compound, symmetry, theory, result
In3MnBa, Pm-3m, DFT (r2SCAN), unit cell volume (5 atoms) 139.4 Å³; volume per atom 27.87 Å³
Au2LiF6, P321, DFT-PBEsol, cell volume (9 atoms) 127.7 Å³
TiTaNb3, C2/m, DFT-PBEsol, cell volume (Z = 4) 346.6 Å³
Sc4InN5, R3m, SevenNet-0 (machine-learned potential), unit cell volume (hexagonal axes) 448.5 Å³; number of formula units Z 3; volume per atom 14.95 Å³
CuHg2BS4, I-4, DFT (LDA), conventional cell volume (Z = 2) 293.2 Å³; volume per atom 18.33 Å³
In2AgSc, Fm-3m, DFT (r2SCAN), unit cell volume 339.3 Å³; number of atoms in the cell 16
Ni7BeSe15S, Cm, DFT (r2SCAN), unit cell volume (Z = 2) 882.7 Å³
NiSc3, Immm, PET-OMat-S (machine-learned potential), volume of the unit cell (8 atoms) 160.4 Å³; volume per atom 20.05 Å³
CdLi2Te2, P21/m, DFT-PBEsol, unit cell volume 259.9 Å³; number of formula units Z 2
Sr3OS2, P-3m1, DFT (r2SCAN), conventional cell volume (6 atoms) 142.5 Å³; volume per atom 23.76 Å³
Ga6HfDy, Fm-3m, BEEF-vdW, unit cell volume (Z = 4) 596.8 Å³
In2AlP2As, Cm, DFT (LDA), unit cell volume 289.5 Å³; number of formula units Z 2
rock-salt MgS, Fm-3m, DFT (LDA), volume of the unit cell (8 atoms) 135.0 Å³
ordered Mg0.25Zn0.75O, I-42m, DFT (r2SCAN), cell volume 189.4 Å³; number of atoms in the cell 16
ZnMnSe2, P-4m2, DFT (r2SCAN), unit cell volume (4 atoms) 95.24 Å³
Sc2GeSiO7, Cm, PET-OMat-S (machine-learned potential), conventional cell volume (22 atoms) 271.4 Å³
InScYN3, Imm2, DFT (r2SCAN), unit-cell volume 155.0 Å³; number of formula units Z 2
PdYPb2O6, Cmmm, DFT (r2SCAN), volume of the unit cell 288.4 Å³; number of formula units Z 2
BiFeLaBaO6, Cm, DFT (r2SCAN), unit cell volume 285.2 Å³; number of atoms in the cell 20; volume per atom 14.26 Å³
RhCuAg7, Imm2, hybrid DFT (HSE06), volume of the conventional unit cell 298.4 Å³; number of atoms in the cell 18; volume per atom 16.58 Å³
Mg6CdS7, R3m, hybrid DFT (HSE06), "conventional cell volume (hexagonal axes, Z = 3) 970.0 Å³; volume per atom 23.09 Å³"
Na2SiO3 (sodium metasilicate), Cmc21, SevenNet-l3i5 (machine-learned potential), cell volume (24 atoms) 319.1 Å³
OsC4O4, Ibam, rVV10, conventional cell volume (36 atoms) 560.5 Å³
CsCuZnTiS4, Pc, HSEsol, unit cell volume (Z = 2) 438.9 Å³
VWNb2C4, Cm, DFT (r2SCAN), volume of the conventional unit cell (16 atoms) 171.8 Å³; volume per atom 10.73 Å³
RbCuSb2Te4, Cmcm, r2SCAN+rVV10, cell volume 1031 Å³; number of formula units Z 4; volume per atom 32.22 Å³
GaAl2As3, P3m1, DFT (r2SCAN), cell volume (6 atoms) 137.0 Å³
MgZnO2, I41/amd, SevenNet-0 (machine-learned potential), cell volume (16 atoms) 158.3 Å³; volume per atom 9.896 Å³
Cu3HgAl8, Pm-3m, DFT (r2SCAN), unit cell volume 200.7 Å³; number of formula units Z 1
CdGaAlS4, P222, HSEsol, cell volume V 154.2 Å³; number of atoms in the cell 7; volume per atom 22.03 Å³
LaSbS3, Pna21, DFT (r2SCAN), cell volume 514.2 Å³; number of atoms in the cell 20
OsMg2TlO6, C2, hybrid DFT (HSE06), cell volume V (40 atoms) 475.2 Å³; volume per atom 11.88 Å³